DFT results

In₂MnAgTe₄ in Fmm2 / r²SCAN+rVV10 / G-modulus 9.9 GPa / Young's modulus of elasticity 27.1 GPa / transverse contraction ratio 0.37 / density 5.59 g/cm^3 / bulk modulus 28.4 GPa / A_U 2.9
MoWMnO₆ in Pc / r²SCAN+U / G-modulus 80.9 GPa / Young's modulus of elasticity 212 GPa / transverse contraction ratio 0.31 / density 6.87 g/cm^3 / bulk modulus 184 GPa / A_U 1.3
InAg₂BaGe in Imm2 / DFT (r2SCAN) / G-modulus 24.0 GPa / Young's modulus of elasticity 62.7 GPa / transverse contraction ratio 0.31 / density 7.21 g/cm^3 / bulk modulus 53.6 GPa / A_U 0.64
YCo2Si2 in I4/mmm / r²SCAN+rVV10 / G-modulus 111 GPa / Young's modulus of elasticity 271 GPa
Sr4N2IBr in R-3m / r²SCAN+rVV10 / G-modulus 31.1 GPa / Young's modulus of elasticity 77.4 GPa / transverse contraction ratio 0.24 / density 4.79 g/cm^3 / bulk modulus 50.4 GPa / A_U 0.24
matlockite-type barium hydride chloride / r²SCAN+rVV10 / G-modulus 20 GPa / Young's modulus of elasticity 51 GPa
Y3Mg2Au3Sn in Amm2 / DFT (r2SCAN) / G-modulus 36.0 GPa / Young's modulus of elasticity 94.5 GPa / transverse contraction ratio 0.31 / density 8.34 g/cm^3 / bulk modulus 83.2 GPa / A_U 0.41
G-phase Al₁₆Ni₇Sc₆ / DFT (r2SCAN) / G-modulus 81.7 GPa / Young's modulus of elasticity 201 GPa / transverse contraction ratio 0.23 / density 4.24 g/cm^3 / bulk modulus 123 GPa / A_U 0.17
Zn₃PdLa in Cmcm / DFT (r2SCAN) / G-modulus 22.0 GPa / Young's modulus of elasticity 60.8 GPa / transverse contraction ratio 0.38 / density 7.54 g/cm^3 / bulk modulus 82.4 GPa / A_U 3.0
Th₂SbON in I4̄m2 / DFT (r2SCAN) / G-modulus 48.4 GPa / Young's modulus of elasticity 126 GPa / transverse contraction ratio 0.30 / density 9.65 g/cm^3 / bulk modulus 103 GPa / A_U 1.4 [lab value: Th2SbON ((Na0.25Bi0.75)2O2Cl type, I4/mmm): density = 9.76 g/cm³ (oxygen saturated, X-ray density)]
Bi₂OS₂ in P4/nmm / r²SCAN+rVV10 / G-modulus 31 GPa / Young's modulus of elasticity 82 GPa
Mg4Ti3VN8 in R-3m / DFT-PBEsol / G-modulus 167 GPa / Young's modulus of elasticity 399 GPa
Mo₃VFeMgO₁₄ in P2₁ / r²SCAN+U / G-modulus 27.4 GPa / Young's modulus of elasticity 71.2 GPa / transverse contraction ratio 0.30 / density 3.62 g/cm^3 / bulk modulus 52.9 GPa / A_U 0.99
La3Sc5O12 in Ia-3d / DFT (r2SCAN) / G-modulus 62.6 GPa / Young's modulus of elasticity 163 GPa / transverse contraction ratio 0.30 / density 4.86 g/cm^3 / bulk modulus 135 GPa / A_U 0.07
LaBO3 in P-1 / DFT (r2SCAN) / G-modulus 38.8 GPa / Young's modulus of elasticity 103 GPa / transverse contraction ratio 0.32 / density 5.02 g/cm^3 / bulk modulus 78.0 GPa / A_U 3.8 [lab value: LaBO3 (high-temperature monoclinic, P21/m): density = 5.06 g/cm³ (directly measured density)]
RhSrSi₂ in P2₁/m / DFT (r2SCAN) / G-modulus 59.0 GPa / Young's modulus of elasticity 148 GPa / transverse contraction ratio 0.26 / density 5.31 g/cm^3 / bulk modulus 102 GPa / A_U 0.41
Ta₅Si₃N in P6₃/mcm / DFT-PBEsol / G-modulus 133 GPa / Young's modulus of elasticity 337 GPa
C4H10N4O6 in P21/c / r²SCAN+rVV10 / G-modulus 9.4 GPa / Young's modulus of elasticity 24.7 GPa / transverse contraction ratio 0.31 / density 1.74 g/cm^3 / bulk modulus 17.0 GPa / A_U 4.3
RhNiCoTa in Pmmm / DFT (r2SCAN) / G-modulus 135 GPa / Young's modulus of elasticity 343 GPa / transverse contraction ratio 0.27 / density 13 g/cm^3 / bulk modulus 251 GPa / A_U 0.47
Pt₃MgCa₂Ge₄ in P4̄m2 / DFT (r2SCAN) / G-modulus 29.3 GPa / Young's modulus of elasticity 80.1 GPa / transverse contraction ratio 0.37 / density 8.46 g/cm^3 / bulk modulus 99.7 GPa / A_U 0.40
GaZnSbTe in Pmn2₁ / r²SCAN+rVV10 / G-modulus 29 GPa / Young's modulus of elasticity 75 GPa
Pt₄AsTe₂ in R3m / r²SCAN+D4 / G-modulus 20 GPa / Young's modulus of elasticity 55 GPa
Y₃AsS₂ in P3̄m1 / DFT (r2SCAN) / G-modulus 56.4 GPa / Young's modulus of elasticity 141 GPa / transverse contraction ratio 0.25 / density 5.04 g/cm^3 / bulk modulus 91.9 GPa / A_U 1.0
TlBiTiSnO6 in R3m / DFT (r2SCAN) / G-modulus 50 GPa / Young's modulus of elasticity 128 GPa
SnMgBi₂O₆ in R3 / DFT (r2SCAN) / G-modulus 43.8 GPa / Young's modulus of elasticity 114 GPa / transverse contraction ratio 0.30 / density 8.17 g/cm^3 / bulk modulus 89.2 GPa / A_U 1.7
Mn₂GdO₅ in Pbam / r²SCAN+U / G-modulus 87.0 GPa / Young's modulus of elasticity 223 GPa / transverse contraction ratio 0.28 / density 6.43 g/cm^3 / bulk modulus 167 GPa / A_U 0.34 [lab value: density = 6.46 g/cm³ (X-ray)]
Ruddlesden-Popper strontium orthotitanate in I4/mmm / r²SCAN+rVV10 / G-modulus 84 GPa / Young's modulus of elasticity 212 GPa
Ti₈Al₇CuN₁₆ in P1̄ / DFT (r2SCAN) / G-modulus 183 GPa / Young's modulus of elasticity 447 GPa
Rh₄Fe₃ in I4/mmm / DFT (r2SCAN) / G-modulus 89.5 GPa / Young's modulus of elasticity 235 GPa / transverse contraction ratio 0.32 / density 10.2 g/cm^3 / bulk modulus 212 GPa / A_U 0.99
FeMnTi₂ in Fm3̄m / DFT (r2SCAN) / G-modulus 46.5 GPa / Young's modulus of elasticity 110 GPa / transverse contraction ratio 0.18 / density 6.09 g/cm^3 / bulk modulus 57.0 GPa / A_U 0.06
Y3BiO7 in P-1 / DFT (r2SCAN) / G-modulus 76.1 GPa / Young's modulus of elasticity 195 GPa / transverse contraction ratio 0.28 / density 6.41 g/cm^3 / bulk modulus 150 GPa / A_U 0.11
Cu2TeCl in I-42d / r²SCAN+rVV10 / G-modulus 6 GPa / Young's modulus of elasticity 19 GPa